Computed values

According to r2SCAN+rVV10, orthorhombic Dy<sub>3</sub>ZrN<sub>4</sub> (Cmmm, no. 65) (remark: 4f moments left out) has a net moment per formula unit of 0.00 μB.

At the DFT-PBEsol level, tetragonal YTh (P4/mmm, no. 123) shows a net moment per formula unit of 0.00 μB.

According to DFT-PBE, α-CsSb has a net moment per formula unit of 0.00 μB.

According to DFT-r2SCAN, orthorhombic Rb<sub>2</sub>YF<sub>5</sub> (Pnma, no. 62) has a net moment per formula unit of 0.00 μB.

At the DFT-r2SCAN level, rhombohedral NaPd (R-3m, no. 166) shows a net moment per formula unit of 0.00 μB.

According to MVS, tetragonal Ti<sub>2</sub>MoCo (P4/mmm, no. 123) (remark: other calculations of this phase find no net moment) has a net moment per formula unit of 0.51 μB.

At the DFT-HSE06 level, triclinic Rh<sub>4</sub>Pt<sub>6</sub>Ni<sub>2</sub>CuAu<sub>3</sub> (P1, no. 1) (remark: doubtful; another spin order may be lower) shows a net moment per formula unit of 9.43 μB.

At the DFT-PBEsol level, Cr4AgCdSe8 (F-43m) shows a net moment per formula unit of 11.07 μB.